compound	space group	method	energy above hull [meV/atom]	cohesive energy [eV/atom]	states at Fermi level [per eV per atom]	unenhanced Sommerfeld coefficient [mJ/(mol K²)]	density [g/cm³]	formation energy with spin-orbit coupling [eV/atom]
Ba3 Ga2 Pt2	Immm, #71	r²SCAN	70	4.05	0.58	9.59	7.59	-0.721